[r²SCAN with HSE06 band edges] LiCuCO₃ (P2₁/c, No. 14), Pm(Cu) center (remark: further charges may be stable): ZPL (e⁻ capture at q = +1) = 2.26 eV, relaxation energy for electron capture in charge state +1 = 1.00 eV, average phonon energy ⟨ħω⟩ for electron trapping at a defect of charge +1 = 59 meV, classical activation energy for non-radiative electron capture by a centre of charge +1 = 0.39 eV, PL peak position for radiative electron capture by the +1 charge state = 1.25 eV, spectral width of the emission at room temperature (e⁻ capture, initial q = +1) = 0.64 eV
[DFT-r2SCAN] Mg₂In₂Se₄S (P3̄m1, No. 164): ρ = 4.53 g cm⁻³, decomposition energy (negative if stable) = 40 meV atom⁻¹, cohesive energy = 3.42 eV atom⁻¹
[r²SCAN+rVV10] MgZrN₂ (R3̄m, No. 166), -1% biaxial strain in the (0001) plane: atomic volume = 11.2 Å^3/atom
[DFT-HSE06] Pb₂PdCl₆ (P2₁/c, No. 14), (0 0 1) surface, 8.1 Å film: surface IP = 7.56 eV
[MACE-MPA-0 (machine-learned potential)] Sc₂Pt₂Ga (Immm, No. 71): wavenumber of the lowest-lying optical phonon at the Brillouin zone centre (negative if imaginary) = 69.29 cm⁻¹
[r²SCAN+U shifted to the HSE06 gap] manganese(II) chromate (MnCrO₄) (Cmcm, No. 63): RI at 589 nm (along a) = 3.11, real part of the refractive index for E ∥ b at 589 nm = 2.97, refractive index along the c axis at 589 nm = 2.79
[DFT-HSE06] Tl₂Cu₂ZrSe₄ (C2/m, No. 12): calculated bandgap energy = 0.77 eV
[r²SCAN+rVV10] Rb₃GdI₆ (C2, No. 5): Gd spin moment magnitude (with SOC) = 6.98 μ_B, total spin magnetic moment with spin-orbit coupling = 6.98 μB per formula unit
[DFT-r2SCAN] TiFeRhSn (F4̄3m, No. 216): bulk modulus = 169 GPa
[r²SCAN+rVV10] C₄H₈Br₂CdN₈ (P2₁/c, No. 14) (remark: without LO-TO splitting): highest-frequency Γ mode without LO–TO splitting = 3612 cm⁻¹
[r²SCAN shifted to the HSE06 gap with spin–orbit coupling] K₂BiWO₄(PO₄) (Ibca, No. 73): long-wavelength refractive index = 1.80, high-frequency dielectric constant ε_∞ = 3.25, refractive index at 589 nm = 1.84, zero-frequency electronic birefringence Δn(0) = 0.037, birefringence Δn at 589 nm = 0.039, Abbe coefficient = 30
[DFT-HSE06] BaZn2Ti2O7 (Imm2): calculated bandgap energy = 4.05 eV
[DFT-HSE06] ScInO3 (Pnma), (100) surface, ending in 2 O over O, from the bulk band edges: conduction band minimum below the vacuum level = 2.23 eV
[DFT-r2SCAN] Co₄SnSe₈ (F4̄3m, No. 216), at 600 K: 50% quantile of the κ_L-weighted phonon frequency distribution for a 100 nm grain size = 51 cm⁻¹, 90% quantile of the κ_L-weighted phonon frequency distribution for a 100 nm grain size = 103 cm⁻¹
[DFT (LDA)] Ga6AlSb7 (Cm), Ge substituting for Ga (site 2 of 6), 1 in 18 (remark: doubtful: it includes the strain energy of another functional's geometry): ΔE_sub = 0.94 eV
[r²SCAN+rVV10] Na₃ScSb₂Te₆ (C2/m, No. 12): b-axis electron effective mass = 0.39 m_e, electron m* (∥ a) = 0.41 m_e, out-of-plane (⊥ ab) electron effective mass m* = 3.8 m_e
[DFT-HSE06] AlNOF4 (P4bm): calculated direct gap E_g^dir = 4.09 eV
[r²SCAN+rVV10 with HSE06 band edges] molybdenum sulfoselenide (MoSeS) (P6̄m2, No. 187), V(S) center: unpaired-electron count n_unp at a net charge of 0 = 0.00, unpaired-electron count n_unp at a net charge of -1 = 1
[r²SCAN+U] Ca₄CoO₆ (R3̄c, No. 167): conduction-band effective mass parallel to the ab plane = 6.8 m_e, effective mass of electrons along the crystallographic c axis = 8.8 m_e
[r²SCAN+rVV10] ordered In₂.₅Ga₀.₅Bi (Pbam, No. 55): CIELAB lightness = 93, color coordinate a* = 0.00, CIE b* = 0.00, C* = 0.00
[r²SCAN+rVV10] C₂H₅O₅P (P2₁2₁2₁, No. 19): hull distance = 110 meV atom⁻¹, cohesive energy = 4.61 eV atom⁻¹, ρ = 2.04 g cm⁻³
[DFT-HSE06] SrCrSn(PO₄)₃ (R3̄, No. 148): calculated direct gap E_g^dir = 5.39 eV, calculated SOC-corrected band gap = 5.37 eV
[r²SCAN+rVV10] a-Ti₂₉.₄La₄.₈O₆₅.₉ (remark: a learned potential made the glass): optical dielectric constant = 5.35, zero-frequency dielectric constant = 32.3
[DFT-PBEsol] TaGeSb (P4/nmm): E_form = -0.26 eV atom⁻¹
[DFT-r2SCAN] Y₂Pt₃GaSi₄ (P4̄m2, No. 115): CIELAB lightness = 73, color coordinate a* = 3, CIE b* = -2, C* = 4
[DD-RSH-CAM] kesterite Cu₂BeSnSe₄, V(Cu) center, site 2a at 0 0 0: E(0/-) - E_VBM = 0.06 eV, E_CBM - E(0/-) = 1.48 eV
[r²SCAN+rVV10] Sr4Rh (Cmce): rhodium 4d occupation number per atom = 9.2, occupied Rh 4d band center relative to the Fermi level = -1.67 eV
[DFT-r2SCAN] AgSbSiO₅ (Pnna, No. 52): average Bader charge of Ag = 0.75 e, average Bader charge of Sb = 3.18 e, average Bader charge of Si = 3.32 e, average Bader charge of O = -1.45 e
[r²SCAN+U] CoScF₅ (C2/c, No. 15): E_form = -3.37 eV atom⁻¹
[DFT-PBEsol] In3AlAs3Sb (Pmm2), at 1.5 GPa: calculated bandgap energy = 0.00 eV
[DFT-r2SCAN] Sc₃Ru₃SiP₂ (P6̄2m, No. 189): phosphorus 3p occupation number per atom = 3.9, occupied P 3p band center relative to the Fermi level = -4.19 eV
[MACE-MPA-0 (machine-learned potential)] ordered Hf₀.₅Zr₀.₅RuSb (P4̄m2, No. 115), +2.4% uniaxial strain along [110], other dimensions held: wavenumber of the lowest-lying optical phonon at the Brillouin zone centre (negative if imaginary) = 91.40 cm⁻¹